(110) ScRhZn₄ surface in #216, top layer half a plane of Zn, then ScRhZn₂ by DFT (r2SCAN) => azimuthally averaged tensile surface stress 1.5 N/m
(110) marcasite-type CrSb₂ surface, top layer Sb, then Sb and 2 Cr by DFT (r2SCAN) => azimuthally averaged tensile surface stress 1.4 N/m
(111) C₁₂H₈Hg₂I₄N₆ surface in #2, top layer I (out of C₂N₂I), then I, Hg, 2 H, H, C₂N₂ (out of C₂N₂I) and CN by r2SCAN+rVV10 => azimuthally averaged tensile surface stress 0.1 N/m
(021) Y₂Ir₃Si₅ surface in #72, top layer Y₂Ir₃Si₅, then Y₂Ir₃Si₅ by DFT (r2SCAN) => azimuthally averaged tensile surface stress 2.6 N/m
(001) Sr₂Ag₂Sn surface in #15, top layer half a plane of Sn, then Sr by DFT (r2SCAN) => azimuthally averaged tensile surface stress 0.7 N/m
(100) CrThS₃ surface in #62, top layer 2 S, then Th and S by DFT (r2SCAN) => azimuthally averaged tensile surface stress 0.7 N/m
(0001) Ti₃Ru₄Zn surface in #166, top layer half a plane of Zn, then Ru by DFT (r2SCAN) => azimuthally averaged tensile surface stress 2.0 N/m